Calculated properties

Cu2Mg(PO4)2 [P1], (100) surface, ending in half a plane of Cu over O, O and Cu, from the bulk band edges
functional: DFT-r2SCAN
surface IP: 6.7 eV

trigonal HgAcIO6 [P312]
functional: DFT-r2SCAN
Bader partial charge averaged over Hg sites: 1.12 e
Bader partial charge averaged over Ac sites: 2.44 e
Bader partial charge averaged over I sites: 3.64 e
Bader partial charge averaged over O sites: -1.20 e

Ba3SiO5 [P-43m]
functional: r2SCAN with spin–orbit coupling
spin-orbit splitting energy Δ_0 of the valence band: 0.025 eV
valence-band spin splitting: 0.00 meV
magnitude of the conduction-band spin splitting: 0.00 meV

tetragonal MnIr(112)/monoclinic Ni3Sn4(100) interface
functional: r2SCAN+rVV10
W_sep: 3.83 J m-2
shortest distance across the interface: 2.69 angstrom
contact potential difference Φ(film) − Φ(substrate): -0.01 eV

tetragonal ZrCdK2O4 [I-4]
functional: DFT-HSE06
remark: doubtful: it relaxed to a cell whose proportions differ from the given one's by over 8%
frequency of the lowest Γ-point optical mode (negative values denote imaginary frequencies): 85.74 cm-1

orthorhombic ordered Rb0.5Li0.5BH4 [Cmc21], holes
functional: HSE06 with spin–orbit coupling
remark: The holes are so heavy that they may hop rather than move in bands, which the calculation assumes
Seebeck coefficient at 900 K and a carrier concentration of 1e+18 cm⁻³: 902 uV/K
Seebeck coefficient at 900 K and a carrier concentration of 1e+19 cm⁻³: 703 uV/K
Seebeck coefficient at 900 K and a carrier concentration of 1e+20 cm⁻³: 505 uV/K
Seebeck coefficient at 900 K and a carrier concentration of 1e+21 cm⁻³: 306 uV/K

monoclinic PaBa2Cs3S6 [C2/m]
functional: r2SCAN+rVV10
energy above the ground-state hull: 0.0 meV/atom
cohesive energy (E_coh): 4.68 eV/atom
crystallographic density D_x: 4.49 g cm⁻³
SOC-corrected formation energy: -2.009 eV/atom

hexagonal Zn6Mg6Ca [P6/mmm]
functional: DFT-r2SCAN
(ρλ)_max (worst transport axis): 16.5 ×10⁻¹⁶ Ω m²

polar orthorhombic ZrO2(210)/tetragonal CuGaS2(101) junction
functional: r2SCAN+rVV10 with HSE06 band edges
VBO (film relative to the substrate): -3.30 eV
CBO (film relative to the substrate): 0.0214 eV

monoclinic V2Se3 [P21/m]
functional: DFT-r2SCAN
electron spin polarisation at ε_F: -26 %

orthorhombic NbLi3O4 [Pmn21]
functional: DFT-r2SCAN
energy above the lowest-energy combination of other phases: 21 meV/atom

amorphous Co69B31
functional: DFT-r2SCAN
remark: a learned potential made the glass
dens.: 8.045 g cm⁻³
average CN: 11.87
mean nearest-neighbour bond distance: 2.345 angstrom
ΔE_form: -0.013 eV/atom

cubic CuCo4Se8 [F-43m], uniaxially strained by +2.4% along [001], zero transverse strain
functional: vdW-DF3-opt1
density of states N(E) averaged over approximately E_F ± 0.4 eV: 0.564 states/eV per atom
energy difference ΔE with respect to the unstrained lattice: 2.560 meV/atom
uniaxial tensile stress (negative in compression): 2.303 GPa

Sc6ZnBi2 [P-62m], (10-10) surface, 13.5 Å film
functional: DFT-r2SCAN
density of states N(E) averaged over approximately E_F ± 0.2 eV: 1.348 states/eV per atom

rhombohedral AcRbSeS [R3m]
functional: r2SCAN+rVV10
m* of holes parallel to the (001) plane: 1.7 m₀
m*_h,∥c: 8.1 m₀

tetragonal GaPt2SrSi [P4/nmm]
functional: DFT-r2SCAN
enthalpy of formation: -1.0 eV/atom